Calculations on epsilon-FeO(OH) with r2SCAN+U yield a volume of the conventional unit cell of 66.64 Å³, a number of formula units Z of 2 and a volume per atom of 8.330 Å³. Calculations on BaSiTeO$_{6}$ (P-31c) with r²SCAN yield a volume of the conventional unit cell of 251.3 Å³ and a number of atoms in the cell of 18. With GGA-PBEsol, we obtain for In$_{6}$P$_{5}$As (P-4m2) a volume of the conventional unit cell of 310.0 Å³ and a number of atoms in the cell of 12. Calculations on Sc2Be3C3 (P63/mmc) with GGA-PBE yield a volume of the conventional unit cell of 153.1 Å³ and a number of atoms in the cell of 16. Calculations on ScGa$_{3}$O$_{3}$N$_{2}$ (P6$_{3}$/mmc) with HSE yield a volume of the conventional unit cell (18 atoms) of 202.3 Å³. With PET-MAD-S 1.6 (machine-learned potential), we obtain for NbAl$_{2}$ (P6/mmm) a volume of the conventional unit cell of 48.19 Å³ and a number of formula units Z of 1. Calculations on ordered Cs$_{0.75}$K$_{0.25}$Au (Pm-3m) with r²SCAN yield a volume of the conventional unit cell (8 atoms) of 366.6 Å³. Calculations on Eu$_{2}$Co$_{2}$I (P6$_{3}$/mmc) with r²SCAN yield a volume of the conventional unit cell (10 atoms) of 254.7 Å³. Calculations on Rb$_{3}$CrF$_{6}$ (Fm-3m) with r²SCAN yield a volume of the conventional unit cell of 736.1 Å³ and a number of atoms in the cell of 40. With r2SCAN+rVV10, we obtain for Au2CmBr5 (P-1) a volume of the conventional unit cell of 492.5 Å³ and a number of atoms in the cell of 16. With HSE06+D3, we obtain for Y2CBr2 (R-3m) a volume of the conventional unit cell (hexagonal axes) of 340.4 Å³ and a number of atoms in the cell of 15. With GGA-PBEsol, we obtain for B1-MoN (Fm-3m) a volume of the conventional unit cell of 79.19 Å³, a number of atoms in the cell of 8 and a volume per atom of 9.899 Å³. With GGA-PBEsol, we obtain for WMo2GeSi5 (Cm) a volume of the conventional unit cell of 244.4 Å³ and a number of formula units Z of 2. With SevenNet-0 (machine-learned potential), we obtain for Rh5NiCu4 (P3m1) a volume of the conventional unit cell (10 atoms) of 131.6 Å³ and a volume per atom of 13.16 Å³. With r2SCAN+rVV10, we obtain for SrAl2S4 (Cccm) a volume of the conventional unit cell of 650.7 Å³ and a number of atoms in the cell of 28. Calculations on RbNaO (R-3m) with GGA-PBEsol (remark: doubtful: two programs disagree under PBEsol) yield a volume of the conventional unit cell (hexagonal axes) of 408.8 Å³ and a number of formula units Z of 6.